Computed values

We ran r2SCAN+rVV10 on Sc4SnBiTe2 (P2/m) and found that its elastic tensor component C44 is 53.7 GPa, its elastic tensor component C55 is 53.3 GPa, its elastic tensor component C66 is 39.8 GPa, its elastic tensor component C15 is -17.3 GPa, its elastic tensor component C25 is 17.7 GPa and its elastic tensor component C35 is 0.0 GPa.

When a hexagonal K3P(10-10)/rhombohedral BaTiO3(11-20) stack is calculated with r2SCAN+rVV10, the W_sep is 0.478 J/m^2, the minimum interfacial distance is 2.63 angstrom and the interfacial dipole energy is -1.47 eV.

When CoPtRuO6 (P-31c, No. 163) (calculated at 600 K) is calculated with r2SCAN+U, the upper cut-off frequency enclosing 50% of the integrated spectral thermal conductivity κ(ω) is 76 cm-1 and the upper cut-off frequency enclosing 90% of the integrated spectral thermal conductivity κ(ω) is 187 cm-1.

When Ba2BiCmO6 (P21/c) is calculated with r²SCAN, the occupation n_5p per Ba atom is 5.9, the band center ε_5p − E_VBM of occupied Ba states is -11.89 eV, the occupation n_6s per Bi atom is 1.0, the band center ε_6s − E_VBM of occupied Bi states is -9.41 eV, the occupation n_6p per Bi atom is 1.1 and the band center ε_6p − E_VBM of occupied Bi states is -4.81 eV.

When a Ga_Zr-Ca_Zr pair in m-zirconium(IV) oxide is calculated with HSE06 (remark: a level of Ca_Zr–Ga_Zr may be missing), the pair binding energy (> 0 is attractive) for Fermi level in the middle of the gap is -0.06 eV.

We ran r²SCAN on LaNi2Ga2 (P4/nmm, No. 129) and found that its interband imaginary permittivity ε″ at 0.5 eV is 94, its interband imaginary permittivity ε″ at 0.75 eV is 54, its interband imaginary permittivity ε″ at 1 eV is 36, its interband imaginary permittivity ε″ at 1.25 eV is 22, its interband imaginary permittivity ε″ at 1.5 eV is 20 and its interband imaginary permittivity ε″ at 2 eV is 16.

When Mg4Pt3Au (P4/mmm, No. 123) is calculated with r²SCAN, the formation energy is -0.83 eV/atom.

We ran r²SCAN on ZrNb (Pmmn, No. 59) and found that its elastic tensor component C44 is 31.9 GPa, its elastic tensor component C55 is 15.6 GPa and its elastic tensor component C66 is 35.3 GPa.

When MnCO3 (manganous carbonate) (P2/c, No. 13) (calculated at 300 K) is calculated with r2SCAN+U, the 100 × F_cubic/F_harmonic at classical thermal displacements is 13, the % of heat-carrying phonon scattering from 4ph processes is 22 and the percentage of lattice thermal conductivity from wave-like tunnelling is 10.

We ran r2SCAN+rVV10 on BaCuMnTe3 (Cmcm) and found that its average partial charge on barium by Bader partitioning is 1.37 e, its average partial charge on copper by Bader partitioning is 0.18 e, its average partial charge on manganese by Bader partitioning is 1.01 e and its average partial charge on tellurium by Bader partitioning is -0.85 e.

When tetragonal Ti2N(110) on top of cubic GeTe(111) is calculated with r2SCAN+rVV10 with HSE06 band edges (remark: this method failed a lab check: a barrier's change between two metals on one substrate), the n-type barrier height is -0.06 eV and the p-type barrier height is 0.34 eV.

When MgNbNi2 (P4/mmm) is calculated with r²SCAN, the real dielectric function ε1(633 nm) is -7.0 and the imaginary dielectric function ε2(633 nm) is 17.